Calculated properties

interface between amorphous Dy₀.₈Zr₀.₂O₁.₆ and 4H-SiC by r2SCAN (remark: a learned potential made the glass) → mass density of the insulator 7.781 g/cm³, insulator ε_∞ 4.017
amorphous Sc0.7Zr0.3O1.2N0.3 on GaN by r2SCAN (remark: a learned potential made the glass) → mass density of the insulator 4.226 g/cm³, insulator ε_∞ 4.922
interface between amorphous Nd₀.₆Hf₀.₄O₁.₇ and GaN by r2SCAN (remark: a learned potential made the glass) → mass density of the insulator 7.601 g/cm³, insulator ε_∞ 4.063